DFT results

We ran HSE06 on Vac_Y[0] (site 1 of 2) in tetragonal RuY2LaCa [#123] (supercell size: 30 atoms, reference: pure elements) (remark: doubtful: it includes the strain energy of another functional's geometry) and found that its formation energy is 2.02 eV.

We ran HSE06 on Vac_Cs[0] in orthorhombic PbCsI3 [#63] (supercell size: 30 atoms, reference: pure elements) (remark: doubtful: it includes the strain energy of another functional's geometry) and found that its formation energy is 4.40 eV.